At the DFT-r2SCAN level, monoclinic Cu7BaK3S6 in #12 shows an elastic constant (C46) of 7.6 GPa.
At the r²SCAN+U level, MnFe2(PO4)3 in C2/c shows an elastic constant (C44) of 58.5 GPa, an elastic constant (C55) of 39.0 GPa, an elastic constant (C66) of 47.0 GPa, an elastic constant (C15) of -11.8 GPa, an elastic constant (C25) of 12.3 GPa and an elastic constant (C35) of 19.3 GPa.
According to DFT-r2SCAN, orthorhombic Ni3K2Se4 in #70 has an elastic constant (C11) of 62.7 GPa, an elastic constant (C12) of 39.2 GPa, an elastic constant (C13) of 12.0 GPa, an elastic constant (C22) of 60.9 GPa, an elastic constant (C23) of 9.6 GPa and an elastic constant (C33) of 27.5 GPa.
At the r²SCAN+rVV10 level, monoclinic VSbTe4 in #12 shows an elastic constant (C44) of 27.6 GPa, an elastic constant (C55) of 13.7 GPa, an elastic constant (C66) of 4.9 GPa, an elastic constant (C15) of -4.2 GPa, an elastic constant (C25) of -2.5 GPa and an elastic constant (C35) of -7.0 GPa.